First-principles data

CuPdO2 (Pmmm); HSE; calculated band gap Eg 0.8 eV
Co2ZrIn (P63/mmc); r²SCAN; shortest Co–Co distance 2.26 Å; shortest Co–In bond length 2.67 Å; shortest Co–Zr bond length 2.67 Å
GeO8Sc4 (C2/m); r²SCAN; V/N 12 A^3/atom
S4Sn3 (R-3m); r2SCAN+rVV10 (remark: has imaginary modes); most imaginary phonon frequency -49 cm^-1; highest phonon frequency ω_max 287 cm^-1
VFe14Ga (Cmmm); r2SCAN+SOC; m_orb(V) for M ∥ c -0.026 Bohr magnetons; V orbital moment for magnetization along the a axis -0.026 Bohr magnetons
BeCu2PbTe4 (C2); HSE; calculated band gap Eg 0.0 eV
La2O7Zr2 (Cmc21), p-type conduction; HSE06+SOC (remark: The holes are so heavy that they may hop rather than move in bands, which the calculation assumes); Seebeck coefficient S at T = 600 K and doping concentration 1e+18 cm⁻³ 824 μV K⁻¹; Seebeck coefficient S at T = 600 K and doping concentration 1e+19 cm⁻³ 626 μV K⁻¹; Seebeck coefficient S at T = 600 K and doping concentration 1e+20 cm⁻³ 428 μV K⁻¹; Seebeck coefficient S at T = 600 K and doping concentration 1e+21 cm⁻³ 232 μV K⁻¹
Pt2Se3TaTe3 (Cm), at 4 gigapascals; r2SCAN+rVV10 (remark: doubtful: the average over energy may be far from the value at the Fermi level itself, and can even change the other way); density of electronic states g(E) within roughly 0.2 eV on either side of the Fermi level 0.470 states/eV per atom
V2W3Zr2 (R-3m); GGA-PBEsol; lowest zone-centre optic mode frequency (negative when imaginary) 114.1 cm^-1; phonon resistivity ρph perpendicular to c at T = 300 K 38.54 μΩ·cm; phonon-induced electrical resistivity in the c direction at 300 K 35.09 μΩ·cm; dimensionless electron–phonon coupling λel-ph 0.786; electron mean free path at 300 K 2.560 nm
CuYZn (P-62m); r²SCAN; Re εr at 633 nm wavelength -0.09; imaginary part of the relative permittivity at 633 nm 13
La2ScP3 (P-3m1); r²SCAN; plasma energy 1.02 eV; vF,rms 3.98 ×10⁵ m/s; product of electrical resistivity ρ and carrier mean free path λ 197 ×10⁻¹⁶ Ω m²; lowest free-carrier plasma energy 1.00 eV; max. plasma freq. 1.06 eV; ρ × λ (best axis) 187 ×10⁻¹⁶ Ω m²
ILa7LiO32Ta7 (P1); r2SCANh; formation enthalpy -3.2 eV atom⁻¹
BaLu2O4 (Pnma); r²SCAN; heat capacity per unit mass at 300 K 0.273 J/(g K)
Pt2S6SeTeW2 (Cm); GGA-PBEsol; avg. NN distance at the W site (5 neighbors) 2.430 Å
IrNi6Pt (P4/mmm); r2SCAN+SOC; magnetic polarization J (spin only) 0.80 T
CaGe2MgO6 (C2/c), N_{O} defect, 8f site at (0.14, 0.03, 0.01); HSE; trap level Et − Ev (3+/+) 0.79 eV; trap depth Ec − Et (3+/+) 4.38 eV; trap level Et − Ev (+/0) 1.90 eV; trap depth Ec − Et (+/0) 3.27 eV; trap level Et − Ev (0/-) 2.04 eV; trap depth Ec − Et (0/-) 3.13 eV